## Cd2HgTe3 (cadmium mercury telluride) [#119]
DFT (PBE) results
volume of the unit cell: 437.7 Å³
number of formula units Z: 2
volume per atom: 36.47 Å³

## KCuPO4·H2O [#14]
r2SCAN+U results
unit-cell volume (Z = 4): 476.8 Å³

## vanadium(IV) oxide [#141]
DFT (PBEsol) results
unit-cell volume (Z = 4): 127.5 Å³

## Al3PSb2 [#25]
PET-OMat-S (machine-learned potential) results
volume of the conventional unit cell: 320.8 Å³
number of atoms in the cell: 12

## germanium
GFN1-xTB (tight binding) results
volume of the conventional unit cell: 195.2 Å³
number of atoms in the cell: 8

## KLiAgAsSe2S2 [#5]
r2SCAN+rVV10 results
cell volume: 384.2 Å³
number of atoms in the cell: 16
volume per atom: 24.01 Å³

## InAl3P3Sb [#25]
DFT-LDA results
volume of the conventional unit cell: 184.5 Å³
number of atoms in the cell: 8

## matlockite-type cerium(III) oxychloride
r2SCAN meta-GGA results
unit-cell volume: 114.6 Å³
number of atoms in the cell: 6
volume per atom: 19.10 Å³

## LaRhTeO6 [#163]
r2SCAN meta-GGA results
unit-cell volume (Z = 2): 247.0 Å³

## Sr6SnSiO2 [#123]
r2SCAN meta-GGA results
volume of the unit cell: 264.8 Å³
number of atoms in the cell: 10

## CrB-type HfPt
PET-OMATPES (a learned potential that was trained on r2SCAN), at its own relaxed structure and not DFT's results
cell volume V: 148.1 Å³
number of atoms in the cell: 8

## calcium tetrafluoroberyllate [#141]
r2SCAN+rVV10 results
unit cell volume (24 atoms): 284.2 Å³

## Ta2WN3 (tantalum tungsten nitride) [#174]
DFT (PBEsol) results
volume of the unit cell (6 atoms): 66.43 Å³

## SrLuCo4Ge4 [Cmmm]
r2SCAN meta-GGA results
unit-cell volume: 319.8 Å³
number of formula units Z: 2

## B2PN [#8]
PET-OMAD-S (machine-learned potential) results
unit cell volume: 138.3 Å³
number of atoms in the cell: 16

## ZrGeSi [#22]
PET-OMat-S (machine-learned potential) results
volume of the unit cell (Z = 8): 421.4 Å³

## lithium calcium orthosilicate [#121]
DFT (PBEsol) results
cell volume: 162.6 Å³
number of atoms in the cell: 16
volume per atom: 10.16 Å³

## YScInN3 [P3m1]
PET-OMAD-S (machine-learned potential) results
unit cell volume (6 atoms): 75.80 Å³
volume per atom: 12.63 Å³

## Hf2PtSe4Te2 [#156]
rev-vdW-DF2 results
volume of the unit cell (9 atoms): 225.6 Å³

## intermetallic CdIn [#221]
PET-OMAD-S (machine-learned potential) results
unit-cell volume (Z = 1): 47.77 Å³
volume per atom: 23.88 Å³

## CrO2H [R-3m]
r2SCAN+rVV10 results
conventional cell volume (hexagonal axes): 100.7 Å³
number of formula units Z: 3

## Sn3SiO8 [#115]
rigid-ion Morse (force field) results
conventional cell volume: 306.7 Å³
number of formula units Z: 1

## intermetallic Li5Cu [#123]
DFT (PBEsol) results
conventional cell volume (Z = 1): 101.7 Å³
volume per atom: 16.95 Å³

## intermetallic Ta6Cd3Ag [#38]
PET-OMAD-S (machine-learned potential) results
volume of the conventional unit cell: 363.5 Å³
number of formula units Z: 2